Formula & Space group & Functional & Remark & Result \\
\hline
K2NiF4-type Ca2SiO4 & I4/mmm & rigid-ion Morse (force field) & - & volume of the conventional unit cell (14 atoms) 154.0 Å³ \\
Ge3Sb2Se2STe3 & Cm & PET-MAD-S 1.6 (machine-learned potential) & - & cell volume 639.9 Å³; number of atoms in the cell 22 \\
monoclinic PbPtF$_8$ & C2 & r2SCAN+rVV10 & - & cell volume (20 atoms) 253.6 Å³ \\
cubic ZrMo$_3$ & Pm-3n & r2SCAN+rVV10 & - & conventional cell volume 137.7 Å³; number of formula units Z 2 \\
orthorhombic gallium(III) arsenide (GaAs) & Cmc2$_1$ & LDA & - & unit-cell volume 178.5 Å³; number of formula units Z 4 \\
Fe5Ni4Si18 & I4/mmm & r²SCAN & - & volume of the unit cell (54 atoms) 688.0 Å³ \\
trigonal GeSi$_3$ & P3m1 & LDA & - & conventional cell volume 81.22 Å³; number of formula units Z 1; volume per atom 20.31 Å³ \\
trigonal In$_3$AlPAs$_3$ & P3m1 & GFN1-xTB (tight binding) & - & conventional cell volume (8 atoms) 204.8 Å³ \\
orthorhombic Dy$_4$CoCu$_3$ & Pmm2 & r²SCAN & - & unit cell volume 165.4 Å³; number of atoms in the cell 8; volume per atom 20.67 Å³ \\
orthorhombic FeGa & Cmcm & PBEsol & not the ground state & cell volume 99.67 Å³; number of atoms in the cell 8 \\
rhombohedral silver bismuth telluride (AgBiTe$_2$) & R3m & r2SCAN+D3(BJ) & doubtful: it relaxed to a cell whose proportions differ from the given one's by over 8% & cell volume (hexagonal axes) 441.8 Å³; number of atoms in the cell 12 \\
Th3P4-type hafnium(IV) nitride & - & r²SCAN & - & cell volume V 301.8 Å³; number of formula units Z 4; volume per atom 10.78 Å³ \\
hexagonal HgBe$_3$Te$_4$ & P6$_3$mc & r2SCAN+rVV10 & - & cell volume V (16 atoms) 401.8 Å³; volume per atom 25.11 Å³ \\
trigonal Zn$_4$S$_3$Se & P3m1 & PET-OMat-S+D3(BJ) (machine-learned potential) & - & volume of the unit cell 162.0 Å³; number of atoms in the cell 8; volume per atom 20.24 Å³ \\
cubic YTh$_3$As$_4$ & Pm-3m & r²SCAN & - & conventional cell volume 213.4 Å³; number of formula units Z 1; volume per atom 26.67 Å³ \\
rock-salt strontium selenide & - & SCAN & - & conventional cell volume 246.4 Å³; number of atoms in the cell 8 \\
Ir3Te4S2 & C2/m & r²SCAN & - & unit cell volume 389.5 Å³; number of formula units Z 2 \\
monoclinic CaPbC$_4$N$_4$S$_4$ & C2 & BEEF-vdW & - & volume of the conventional unit cell 548.4 Å³; number of atoms in the cell 28 \\
orthorhombic Au$_2$SiS$_2$Se & Imm2 & PBEsol & - & volume of the conventional unit cell (12 atoms) 258.9 Å³ \\
Cd2SSe & R3m & vdW-DF & - & cell volume (hexagonal axes) 1430 Å³; number of atoms in the cell 48 \\
monoclinic Co$_3$Cu$_2$In & C2/m & SevenNet-0 (machine-learned potential) & - & unit-cell volume 153.1 Å³; number of formula units Z 2; volume per atom 12.76 Å³ \\
cubic Ag$_3$SeH & Pm-3m & PBEsol & - & unit-cell volume (5 atoms) 74.65 Å³; volume per atom 14.93 Å³ \\
cubic lanthanum nickel manganite (La$_2$NiMnO$_6$) & Fm-3m & r2SCAN+U & - & volume of the unit cell (40 atoms) 459.2 Å³ \\
GdMg3 & Pm-3m & r²SCAN & - & unit-cell volume 103.4 Å³; number of formula units Z 1 \\
tetragonal Pb$_4$CdS$_3$Se$_2$ & I4/mmm & r²SCAN & - & cell volume 539.5 Å³; number of atoms in the cell 20 \\
tetragonal hafnium titanate (HfTiO$_4$) & P-4m2 & PBEsol & - & unit-cell volume (6 atoms) 61.45 Å³ \\
elpasolite Cs2NaLaCl6 & Fm-3m & r2SCAN+rVV10 & - & volume of the unit cell 1294 Å³; number of formula units Z 4 \\
triclinic C$_{12}$H$_{26}$S$_2$ & P-1 & r2SCAN+rVV10 & - & unit cell volume 316.8 Å³; number of formula units Z 1; volume per atom 7.920 Å³ \\
trigonal MgCd$_2$ZnO$_4$ & P3m1 & PBEsol & - & unit cell volume (8 atoms) 111.9 Å³ \\
orthorhombic aluminum orthophosphate (AlPO$_4$) & C222 & r²SCAN & - & conventional cell volume (Z = 24) 3241 Å³; volume per atom 22.51 Å³ \\
orthorhombic In$_4$GaP$_5$ & Imm2 & PBEsol & - & unit-cell volume (20 atoms) 485.1 Å³ \\
ZnInNO & Pca21 & r2SCAN+D3(BJ)-ATM & - & volume of the conventional unit cell 217.3 Å³; number of formula units Z 4 \\